First-principles data

formula; space group; system; theory; remark; result
MoO3; Pna2_1; Mo monovacancy (V(Mo)); DFT-HSE06; further charges may be stable; "transition level above valence band (-2/-6) 2.91 eV; transition level below conduction band (-2/-6) 0.17 eV"
La2Cu2O2TeS; P4mm; N-for-Te substitution (N(Te)); DFT-HSE06; -; "transition level above valence band (0/-1) 0.25 eV; transition level below conduction band (0/-1) 2.05 eV"
Cu2CdGeTeS3; Cm; F on S's site, site 2a at 0.88 0 0.73; DFT-HSE06; -; "transition level above valence band (+1/-1) 0.75 eV; transition level below conduction band (+1/-1) 0.46 eV"
Ba5Si2N6; P2_12_12_1; Ba monovacancy (V(Ba)), Wyck. 4a, frac. coords. 0.17 0.74 0.23; r2SCAN with HSE06 band edges; -; "transition level above valence band (-1/-2) 0.93 eV; transition level below conduction band (-1/-2) 1.54 eV"
chalcopyrite ZnSiP2; I-42d; H interstitial (H(i)); DFT-HSE06; -; "transition level above valence band (+1/-1) 1.34 eV; transition level below conduction band (+1/-1) 0.65 eV"
brannerite-type MgV2O6; -; antisite vanadium on the Mg sublattice; r2SCAN with HSE06 band edges; -; "transition level above valence band (+2/+1) 2.02 eV; transition level below conduction band (+2/+1) 2.13 eV; transition level above valence band (+1/0) 3.00 eV; transition level below conduction band (+1/0) 1.15 eV"
chalcopyrite AgAlSe2; -; As-for-Se substitution (As(Se)); r2SCAN with HSE06 band edges; -; "transition level above valence band (0/-1) 1.19 eV; transition level below conduction band (0/-1) 1.11 eV"
GeSiS3; P2_1/c; As-for-Ge substitution (As(Ge)); r2SCAN+rVV10 with HSE06 band edges; -; "transition level above valence band (+1/0) 1.57 eV; transition level below conduction band (+1/0) 1.33 eV; transition level above valence band (0/-1) 1.64 eV; transition level below conduction band (0/-1) 1.26 eV"
BiInTeS2; P21/m; In vacancy; DD-RSH-CAM; further charges may be stable; "transition level above valence band (+3/+1) 0.48 eV; transition level below conduction band (+3/+1) 1.15 eV; transition level above valence band (+1/-1) 0.82 eV; transition level below conduction band (+1/-1) 0.81 eV; transition level above valence band (-1/-3) 1.18 eV; transition level below conduction band (-1/-3) 0.46 eV"
Ba2GeTe2Se2; P2_1/m; Sb-for-Ge substitution (Sb(Ge)); r2SCAN+rVV10 with HSE06 band edges; -; "transition level above valence band (+1/0) 0.48 eV; transition level below conduction band (+1/0) 1.07 eV; transition level above valence band (0/-1) 0.80 eV; transition level below conduction band (0/-1) 0.75 eV"
La4Zr3O12; P1; native La interstitial (La(i)); r2SCAN with HSE06 band edges; -; "transition level above valence band (0/-1) 4.75 eV; transition level below conduction band (0/-1) 0.72 eV; transition level above valence band (-1/-2) 4.96 eV; transition level below conduction band (-1/-2) 0.51 eV; transition level above valence band (-2/-3) 5.10 eV; transition level below conduction band (-2/-3) 0.37 eV"
B2CS; I-42d; Be-for-B substitution (Be(B)); r2SCAN with HSE06 band edges; -; "transition level above valence band (0/-1) 0.07 eV; transition level below conduction band (0/-1) 2.15 eV"
GaN; -; N–Si complex (N(i)–Si(Ga)); DFT-r2SCAN; -; "transition level above valence band (+2/+1) 0.54 eV; transition level above valence band (+1/0) 1.28 eV"
CsNaTiO3; Cmcm; O monovacancy (V(O)), Wyckoff 8e, x = 0.29, y = 0, z = 0; DFT-HSE06; further charges may be stable; "transition level above valence band (+2/+1) 3.25 eV; transition level below conduction band (+2/+1) 1.91 eV; transition level above valence band (+1/0) 3.76 eV; transition level below conduction band (+1/0) 1.40 eV"
Ag2Ta4O11; R-3c; Ni on Ta's site, site 6b at 0 0 0; DFT-HSE06; -; "transition level above valence band (0/-1) 0.57 eV; transition level below conduction band (0/-1) 3.56 eV; transition level above valence band (-1/-2) 0.80 eV; transition level below conduction band (-1/-2) 3.33 eV; transition level above valence band (-2/-3) 1.00 eV; transition level below conduction band (-2/-3) 3.13 eV"
ordered CdSn0.5Si0.5As2; I-4; O-for-As substitution (O(As)); r2SCAN+rVV10 with HSE06 band edges; further charges may be stable; "transition level above valence band (+1/-1) 0.46 eV; transition level below conduction band (+1/-1) 0.46 eV"
GaP; -; vacancy–Mg complex (V(Ga)–Mg(Ga)); DFT-r2SCAN; Mg_Ga–v_Ga can rearrange into a lower defect; "transition level above valence band (-2/-3) 1.00 eV; transition level above valence band (-3/-4) 1.46 eV"
CdAlSbS; R3m; S vacancy; r2SCAN+rVV10 with HSE06 band edges; -; "transition level above valence band (0/-1) 1.01 eV; transition level below conduction band (0/-1) 0.03 eV"
CdBeS2; Pna2_1; native S interstitial (S(i)); r2SCAN with HSE06 band edges; -; "transition level above valence band (+2/+1) 0.47 eV; transition level below conduction band (+2/+1) 3.13 eV; transition level above valence band (+1/0) 0.74 eV; transition level below conduction band (+1/0) 2.86 eV; transition level above valence band (0/-2) 3.23 eV; transition level below conduction band (0/-2) 0.37 eV"
Sr5SeS4; C2/m; interstitial H; DD-RSH-CAM; -; "transition level above valence band (+1/-1) 2.59 eV; transition level below conduction band (+1/-1) 1.48 eV"
SnB2O3F2; P31m; antisite F on the O sublattice (F(O)); r2SCAN+rVV10 with HSE06 band edges; further charges may be stable; "transition level above valence band (+1/0) 4.16 eV; transition level below conduction band (+1/0) 1.64 eV"
bixbyite In2O3; -; As interstitial (As(i)); r2SCAN with HSE06 band edges; -; "transition level above valence band (+5/+3) 0.55 eV; transition level below conduction band (+5/+3) 2.04 eV; transition level below conduction band (+1/0) 0.03 eV"
ordered Mg0.25Cd0.75Te; P-43m; Co-for-Mg substitution (Co(Mg)); DFT-HSE06; -; "transition level above valence band (0/-1) 1.86 eV; transition level below conduction band (0/-1) 0.13 eV"
cubic CaF2; -; H–La complex (H(i)–La(Ca)); DFT-r2SCAN; La_Ca–H_i(+2) is lower with its parts further apart; transition level above valence band (+2/0) 3.72 eV